Formula  Space group  System  Theory  Remark  Result
AgHf$_{10}$Sb$_{5}$  I422  -  r²SCAN  -  volume 21.2 Å³ per atom
Lu$_{3}$Si$_{5}$/ZnO (10$\bar{1}$0) stack  -  -  r2SCAN with HSE06 band edges  this method failed its lab check  hole barrier 2.46 eV
CuBiCsCl$_{6}$  C2  -  r2SCAN + SOC  -  orbital moments (spins along b, Cu) 0.026 μB; orbital moments (spins along [0.86 0 1], Cu) 0.026 μB
CoY$_{2}$GeO$_{6}$  P2$_{1}$/c  at 300 K  r2SCAN+U  -  lattice thermal conductivity 6.4 W/(m K); isotopically pure lattice thermal conductivity 6.4 W/(m K); lattice thermal conductivity in 100 nm grains 4.4 W/(m K); lattice thermal diffusivity 2.2 mm²/s; isochoric heat capacity 2.91 MJ/(m³ K); heat capacity weighted anharmonic linewidth percent of frequency 2.1
Pd$_{2}$RhNi  Cm  -  r²SCAN  -  magnetisation 0.56 T; spin polarisation at Fermi level -50 %
Sn$_{2}$BiBa$_{3}$O$_{9}$  P$\bar{3}$m1  -  r²SCAN  -  interband ε2 (3 eV) 2.6; interband ε2 (5 eV) 1.3
InBiSe$_{2}$  R3m  -  r²SCAN  -  Frohlich mass (hole) 0.29 m_e; Frohlich mass (electron) 0.28 m_e
Ca2Pd4InAs3  P-4m2  -  r²SCAN  -  width of hyperbolic range 0.00 eV; mean interband ε2 from 800 to 2500 nm 32
Ba$_{2}$Zn$_{4}$Ge$_{3}$Bi  P$\bar{4}$m2  -  r²SCAN  -  states at the Fermi level per eV per atom of its element (Ba 5d) 0.11; states at the Fermi level per eV per atom of its element (Zn 3d) 0.007; states at the Fermi level per eV per atom of its element (Ge 4s) 0.019; states at the Fermi level per eV per atom of its element (Ge 4p) 0.34; states at the Fermi level per eV per atom of its element (Bi 6s) 0.034; states at the Fermi level per eV per atom of its element (Bi 6p) 0.27
CrEu$_{6}$Si$_{2}$S$_{14}$  P3  -  r²SCAN  -  mean Bader basin volume (Eu) 18.1 Å³; mean Bader basin volume (Cr) 9.7 Å³; mean Bader basin volume (Si) 5.3 Å³; mean Bader basin volume (S) 27.3 Å³
ZnCaOS  P6$_{3}$mc  -  HSE  -  electronic permittivity 4.23; refractive index 2.06; birefringence 0.135; reflectance below the gap 0.120; electronic polarisability 8.55 Å³ per formula unit
ZnIn2SnAs4  I-42m  -  HSE06 + SOC  -  undoped Seebeck coefficient with scattering by density of states (300 K) -813 μV/K; undoped Seebeck coefficient with scattering by density of states (600 K) -387 μV/K; undoped Seebeck coefficient with scattering by density of states (900 K) -246 μV/K
ZnSr$_{2}$SbO$_{6}$  R$\bar{3}$  -  r²SCAN  -  plasma frequency 1.95 eV; rms Fermi velocity 1.95 ×10⁵ m/s; resistivity times mean free path 27.3 ×10⁻¹⁶ Ω m²; lowest plasma frequency 1.89 eV; highest plasma frequency 2.08 eV; resistivity times mean free path along best axis 25.5 ×10⁻¹⁶ Ω m²
Ag2NiPdF6  P-1  -  r2SCAN+U  -  electrons per atom (filled shells, Ag 4d) 9.9; band centre from the valence band top (filled shells, Ag 4d) -1.20 eV; electrons per atom (filled shells, Ni 3d) 8.1; band centre from the valence band top (filled shells, Ni 3d) -3.02 eV; electrons per atom (filled shells, Pd 4d) 8.4; band centre from the valence band top (filled shells, Pd 4d) -1.93 eV
Zn2Ta2O7  C2/c  -  r²SCAN  elastically unstable  elastic constant (C44) -4.8 GPa; elastic constant (C55) 39.6 GPa; elastic constant (C66) 33.9 GPa; elastic constant (C15) -0.3 GPa; elastic constant (C25) 1.3 GPa; elastic constant (C35) 12.6 GPa
W$_{2}$AlLiN$_{4}$  P$\bar{3}$m1  -  HSE  -  calculated band gap 0.92 eV
VErB$_{4}$  Pbam  -  r²SCAN  -  nearest neighbours (B–B) 1.75 Å; nearest neighbours (V–B) 2.27 Å; nearest neighbours (Er–B) 2.60 Å
β-PbO  Pbcm  -  r2SCAN+rVV10  -  mean Bader charge (Pb) 1.24 e; mean Bader charge (O) -1.24 e
C15 LaRu2  Fd-3m  -  revPBE+D3  -  magnetic moment 0.00 μB per atom
SnZr$_{2}$S$_{6}$  P$\bar{3}$m1  -1.2% biaxial strain in the (0001) plane  r2SCAN+D3(BJ)  -  hole mass (harmonic mean over directions) 0.862 m_e; energy relative to the unstrained cell 3.650 meV/atom; mean in-plane stress, positive in tension -2.108 GPa
MnLaN$_{3}$  P$\bar{1}$  -  r²SCAN  -  hole mass (at 25° from a) 1.0 m_e; hole mass (at 18° from [1−1−1]) 2.5 m_e; hole mass (at 10° from [1−11]) 8.2 m_e
GaCu$_{3}$Sr  I4mm  -  r²SCAN  -  formation energy -0.13 eV per atom
NaCdP  Pnma  -  r2SCAN shifted to the HSE06 gap  -  calculated onset above band gap 0.11 eV; onset of direct absorption at 10 per μm 1.98 eV; direct absorption at 589 nm 12 per μm; efficiency of an ideal solar cell 0.5 μm thick by direct absorption 25.9 %
Ga$_{3}$Zn$_{8}$La$_{3}$  C2/m  -  r²SCAN  -  colour CIELAB (L*) 84; colour CIELAB (a*) 0.00; colour CIELAB (b*) 2; colour CIELAB (C*) 2
Bi$_{4}$Ca$_{12}$N$_{3}$S  Im$\bar{3}$m  -  r2SCAN+rVV10  -  calculated band gap 0.00 eV
monoclinic ZrO2  P21/c  Mg on Zr's site next to N on O's site  HSE  -  transition level above valence band (+3/+2) 1.41 eV; transition level below conduction band (+3/+2) 3.80 eV; transition level above valence band (+2/+1) 2.14 eV; transition level below conduction band (+2/+1) 3.07 eV; transition level above valence band (+1/0) 2.38 eV; transition level below conduction band (+1/0) 2.83 eV
In$_{2}$Sr$_{3}$  I4/mmm  -  r2SCAN+rVV10, for the best-conducting or the mean polarisation  -  energy of the lowest plasmon for the best-conducting or the mean polarisation 9.67 eV
CF/WSSe vdW heterojunction  -  -  HSE06 with r2SCAN's spin-orbit shift  -  calculated lower sheet's gap 1.90 eV; calculated upper sheet's gap 4.91 eV
sapphire (Al$_{2}$O$_{3}$)  -  complex formed by Cl on the O site and N on the O site  HSE  -  binding energy (positive if they attract) (Fermi level at mid-gap) 0.61 eV; binding energy (positive if they attract) (between neutral defects) 5.78 eV
NiGeS3  C2/m  -  r2SCAN+rVV10  -  energy above hull 32 meV/atom; cohesive energy 4.05 eV/atom; density 3.74 g/cm³
Cu5Au6Si  Immm  -  r²SCAN  -  resistivity times mean free path along worst axis 12.4 ×10⁻¹⁶ Ω m²
Fm-3m Co2FeAl(110) on Pm-3m SrTiO3(110)  -  -  r2SCAN+rVV10  -  shortest distance across 1.89 Å; interface dipole 0.84 eV